Simulation summary

| Crystal | Space group | Method | Result |
|---|---|---|---|
| Hf2BC | Amm2 | rVV10 | volume of the conventional unit cell (Z = 2) 99.90 Å³; volume per atom 12.49 Å³ |
| strontium cobalt fluoride SrCo2F6 | Cm | r²SCAN | volume of the conventional unit cell 249.7 Å³; number of formula units Z 2 |
| strontium copper manganese oxide SrCuMn2O5 | P2/c | r2SCAN+U | volume of the conventional unit cell (Z = 8) 833.8 Å³ |
| KNaTiMn2As2O2 | I4mm | r²SCAN | volume of the conventional unit cell 297.9 Å³; number of formula units Z 2 |
| stannite-type Cu2HgSiTe4 | - | PET-MAD-S 1.6 (machine-learned potential) | volume of the conventional unit cell 449.7 Å³; number of atoms in the cell 16 |
| Ni6SiSb | P4/mmm | TM | volume of the conventional unit cell (8 atoms) 90.89 Å³ |
| intermetallic InPtPd2 | P4/mmm | LDA | volume of the conventional unit cell 61.24 Å³; number of atoms in the cell 4 |
| intermetallic LaRh2Zn9 | I4_1/amd | r²SCAN | volume of the conventional unit cell 758.9 Å³; number of atoms in the cell 48 |
| tantalum iridium germanide TaIrGe | P-43m | r2SCAN+SOC | volume of the conventional unit cell 224.1 Å³; number of formula units Z 4 |
| copper dibromide | Pa-3 | PET-OMat-S (machine-learned potential) | volume of the conventional unit cell (Z = 4) 266.1 Å³ |
| Ga2TeSe | P-6m2 | LDA | volume of the conventional unit cell 209.9 Å³; number of atoms in the cell 8; volume per atom 26.24 Å³ |
| C14H24Br3CoN4 | P-1 | r2SCAN+rVV10 | volume of the conventional unit cell 430.6 Å³; number of formula units Z 1 |